r2SCAN with spin–orbit coupling gives cubic Zn4Te3Se (#215) an intrinsic Seebeck coefficient at 900 K of -390 μV/K.

HSE06 with spin–orbit coupling gives ReGaSi (P4/nmm) an intrinsic Saa(300 K) of 586 μV/K, an intrinsic Saa(600 K) of 295 μV/K, an intrinsic Saa(900 K) of 214 μV/K, a Seebeck coefficient Sc of the undoped material at room temperature of -1247 μV/K, a Seebeck coefficient Sc of the undoped material at 600 K of -795 μV/K and a Seebeck coefficient Sc of the undoped material at 900 K of -627 μV/K.

r2SCAN with spin–orbit coupling gives hexagonal Zr2NiP2 (#194) (remark: The undoped crystal's own electrons and holes change the coefficient by 10 μV/K or more up to 10²¹ per cm³ at 300 K, up to 10²¹ at 600 K and up to 10²¹ at 900 K, and the second set's often at heavier doping and lower temperature too. Those values, of which some even have their sign reversed, hang on the overlap, and on giving electrons and holes the same relaxation time. r2SCAN can close a real gap. HSE06 gives these bands no gap) an intrinsic Saa(300 K) of -10 μV/K, an intrinsic Saa(600 K) of -18 μV/K, an intrinsic Saa(900 K) of -21 μV/K, a Seebeck coefficient Sc of the undoped material at room temperature of -16 μV/K, a Seebeck coefficient Sc of the undoped material at 600 K of -34 μV/K and a Seebeck coefficient Sc of the undoped material at 900 K of -48 μV/K.

HSE06 with spin–orbit coupling predicts that hexagonal CaCdGe (#189) has an intrinsic Seebeck coefficient at room temperature of -8 μV/K, an intrinsic Seebeck coefficient at 600 K of -49 μV/K and an intrinsic Seebeck coefficient at 900 K of -71 μV/K.

r2SCAN with spin–orbit coupling predicts that luzonite-type InGa3P4 (P-43m) has an intrinsic Seebeck coefficient at 900 K of -272 μV/K.

r2SCAN with spin–orbit coupling predicts that tetragonal PrSF (#129) has an intrinsic Saa(900 K) of -464 μV/K and a Seebeck coefficient Sc of the undoped material at 900 K of -543 μV/K.

r2SCAN with spin–orbit coupling gives monoclinic HoP5 (#11) (remark: The undoped crystal's own electrons and holes change the coefficient by 10 μV/K or more up to 10¹⁹ per cm³ at 600 K and up to 10²⁰ at 900 K, and the second set's often at heavier doping and lower temperature too. Those values, of which some even have their sign reversed, hang on the gap, and on giving electrons and holes the same relaxation time. r2SCAN usually makes a gap too narrow. In the DFT code and without spin-orbit coupling, HSE06 gives these bands a gap of 0.67 eV) an intrinsic Seebeck coefficient at room temperature of -130 μV/K, an intrinsic Seebeck coefficient at 600 K of -110 μV/K and an intrinsic Seebeck coefficient at 900 K of -110 μV/K.

HSE06 with spin–orbit coupling gives tetragonal AgAl3As2Te2 (#115) an intrinsic Seebeck coefficient at 900 K of -192 μV/K.

r2SCAN with spin–orbit coupling predicts that Be2Ge2AsP3 (C2) (remark: The undoped crystal's own electrons and holes change the coefficient by 10 μV/K or more up to 10¹⁸ per cm³ at 900 K, and the second set's often at heavier doping and lower temperature too. Those values hang on the gap, and on giving electrons and holes the same relaxation time. r2SCAN usually makes a gap too narrow. HSE06 gives these bands a gap of 1.44 eV) has a Seebeck coefficient S of the undoped material in its most conductive direction at 600 K of 113 μV/K, a Seebeck coefficient S of the undoped material in its most conductive direction at 900 K of 81 μV/K, a Seebeck coeff. (intrinsic, 2nd most conductive direction, 600 K) of -16 μV/K, a Seebeck coeff. (intrinsic, 2nd most conductive direction, 900 K) of 10 μV/K, a S (undoped, third-best conducting axis, 600 K) of 146 μV/K and a S (undoped, third-best conducting axis, 900 K) of 158 μV/K.

r2SCAN with spin–orbit coupling predicts that rhombohedral Bi3InS6 (#160) (remark: The undoped crystal's own electrons and holes change the coefficient by 10 μV/K or more up to 10¹⁸ per cm³ at 600 K and up to 10¹⁹ at 900 K, and the second set's often at heavier doping and lower temperature too. Those values, of which some even have their sign reversed, hang on the gap, and on giving electrons and holes the same relaxation time. r2SCAN usually makes a gap too narrow. HSE06 gives these bands a gap of 0.81 eV) has an intrinsic Saa(300 K) of -676 μV/K, an intrinsic Saa(600 K) of -373 μV/K and an intrinsic Saa(900 K) of -276 μV/K.

r2SCAN with spin–orbit coupling gives tetragonal La2Ti2O5S2 (#139) (remark: The undoped crystal's own electrons and holes change the coefficient by 10 μV/K or more up to 10¹⁸ per cm³ at 900 K, and the second set's often at heavier doping and lower temperature too. Those values hang on the gap, and on giving electrons and holes the same relaxation time. r2SCAN usually makes a gap too narrow. HSE06 gives these bands a gap of 1.98 eV) an intrinsic Saa(600 K) of -75 μV/K, an intrinsic Saa(900 K) of -108 μV/K, a Seebeck coefficient Sc of the undoped material at 600 K of 1357 μV/K and a Seebeck coefficient Sc of the undoped material at 900 K of 926 μV/K.

r2SCAN with spin–orbit coupling predicts that Sn4SeS3 (Pm) (remark: The undoped crystal's own electrons and holes change the coefficient by 10 μV/K or more up to 10¹⁸ per cm³ at 900 K, and the second set's often at heavier doping and lower temperature too. Those values hang on the gap, and on giving electrons and holes the same relaxation time. r2SCAN usually makes a gap too narrow. HSE06 gives these bands a gap of 0.99 eV) has a Seebeck coefficient S of the undoped material in its most conductive direction at 900 K of 52 μV/K, a Seebeck coeff. (intrinsic, 2nd most conductive direction, 600 K) of -368 μV/K, a Seebeck coeff. (intrinsic, 2nd most conductive direction, 900 K) of -272 μV/K, a S (undoped, third-best conducting axis, 600 K) of -881 μV/K and a S (undoped, third-best conducting axis, 900 K) of -676 μV/K.